First-principles data

CaPb3Cl4F4 (P4mm) by r²SCAN+SOC => hole-band spin splitting 2 meV, spin-splitting energy ΔE (CB) 0.00 meV, conduction-band spin-splitting coefficient α 0.05 eV Å